When Cs5CuPoO2 (P4/mmm) is calculated with r2SCAN+rVV10, the unit cell volume is 335.4 Å³ and the number of formula units Z is 1.
We ran PET-OMAD-S (machine-learned potential) on hexagonal-diamond Ge (P63/mmc) and found that its unit cell volume is 91.07 Å³ and its number of atoms in the cell is 4.
When InSc4N5 (I4/m) is calculated with PET-MAD-S 1.6 (machine-learned potential), the unit cell volume is 231.5 Å³ and the number of formula units Z is 2.
When tantalum oxide (TaO) (R3̄m, #166) is calculated with AM05, the unit cell volume (hexagonal axes, 6 atoms) is 65.02 Å³.
We ran GGA-PBE on cubic CNb and found that its unit cell volume (Z = 4) is 91.50 Å³.
We ran GGA-PBEsol on AsCuF₄ (Cmmm, #65) and found that its unit cell volume is 159.3 Å³ and its number of atoms in the cell is 12.
When Cs4KMg3F12 (Im-3m) is calculated with r²SCAN, the unit cell volume (40 atoms) is 665.6 Å³.
When ordered SnS₁.₅Se₀.₅ (R3̄m, #166) is calculated with GGA-PBEsol, the unit cell volume (hexagonal axes, 36 atoms) is 862.9 Å³ and the volume per atom is 23.97 Å³.